Formula & Symmetry & System & Functional & Remark & Result \\
\hline
tetragonal MgMoRh$_2$ & P4/mmm & - & r²SCAN & - & unscreened plasma frequency 6.29 eV; rms electron group velocity at E$_F$ 5.97 ×10⁵ m/s; figure of merit ρ$_{0λ}$ 7.68 ×10⁻¹⁶ Ω m²; minimum plasma frequency 6.19 eV; Drude plasma energy (maximum over directions) 6.49 eV; resistivity scaling figure of merit ρλ for the best axis 7.35 ×10⁻¹⁶ Ω m² \\
rhombohedral CdZn$_4$Se$_5$ & R3m & Li substitutional on Cd & r2SCAN with HSE06 band edges & further charges may be stable & N$_{unpaired}$ (q = 0) 1; N$_{unpaired}$ (q = -1) 0.00 \\
tetragonal MgMo$_2$Si$_2$ & P4/mbm & - & r²SCAN & - & bulk modulus B 186 GPa \\
cubic ScB$_{12}$(110) deposited on SiC(110) [F$\bar{4}$3m] & - & - & r2SCAN+rVV10 with HSE06 band edges & this method failed a lab check: a barrier's change between two metals on one substrate & φ$_{Bn}$ 0.351 eV; φ$_{Bp}$ 1.87 eV \\
orthorhombic Sr(OH)$_2$ & Pnma & H vacancy, growth environment most conducive to this defect, lattice site 4c (0.41, 0.25, 0.19) & r2SCAN with HSE06 band edges & - & E$_{form}$ at the VBM (q = +1) -0.37 eV; E$_{form}$ at the VBM (q = 0) 1.31 eV; E$_{form}$ at the VBM (q = -1) 3.68 eV \\
cubic RbF(100)/rhombohedral Ba$_2$NF(10$\bar{1}$4) junction & - & - & r2SCAN+rVV10 with HSE06 band edges & - & valence-band edge of RbF above that of Ba$_2$NF -5.49 eV; conduction-band edge of RbF above that of Ba$_2$NF 0.415 eV \\
SrAuSi2 & Cmcm & - & r²SCAN & - & mean atomic volume 21.1 A^3/atom \\
YGeF7 & P21 & - & r²SCAN & without LO-TO splitting & ω$_{max}$(Γ) 682 cm⁻¹ \\
TlPdIO6 & P312 & - & r²SCAN & - & average Bader volume per Tl atom 31.4 Å3; average Bader volume per Pd atom 11.3 Å3; average Bader volume per I atom 8.9 Å3; average Bader volume per O atom 14.8 Å3 \\
orthorhombic Sc$_4$SiS$_2$ & Cmcm & - & r²SCAN & - & principal component of the electric field gradient at the silicon site 2.67 ×10²¹ V/m²; EFG asymmetry parameter η at the Si site 0.82; principal component of the electric field gradient at the sulfur site -1.39 ×10²¹ V/m²; EFG asymmetry parameter η at the S site 0.60; magnitude of the S quadrupole coupling constant 2.34 MHz; highest-frequency S NQR line 1.24 MHz \\
orthorhombic BaFe$_2$Se$_3$ & Pnma & - & optB88-vdW & in its own antiferromagnetic order & net magnetization 0.00 μB/atom \\
rhombohedral In$_4$BNP$_4$ & R3m & -2.4% [0001] uniaxial strain & r²SCAN & - & mean atomic volume 20.5 A^3/atom \\
orthorhombic La$_2$Pd$_4$Ga$_3$Si & C222 & neutral Pd vacancy (site 3 of 3), 30-atom cell, chemical potentials of the pure elements & PET-OMat-S (machine-learned potential) & - & E$_f$ 1.78 eV \\
cubic ScFe$_4$P$_{12}$ & Im$\bar{3}$ & - & r²SCAN & - & optical dielectric constant (real part, 633 nm) 16; dielectric loss factor ε″ at 633 nm wavelength 13 \\
rhombohedral LaZnGeBr & R$\bar{3}$m & - & r2SCAN+rVV10 & - & NN Zn–Ge separation 2.57 angstrom; NN La–Ge separation 3.00 angstrom; NN La–Br separation 3.09 angstrom \\
orthorhombic Y$_4$GeSe$_3$ & Cmmm & - & r²SCAN & - & Im ε$_{inter}$ at ħω = 0.5 eV 11; Im ε$_{inter}$ at ħω = 0.75 eV 6.1; Im ε$_{inter}$ at ħω = 1 eV 3.0; Im ε$_{inter}$ at ħω = 1.25 eV 2.6; Im ε$_{inter}$ at ħω = 1.5 eV 2.6; Im ε$_{inter}$ at ħω = 2 eV 5.2 \\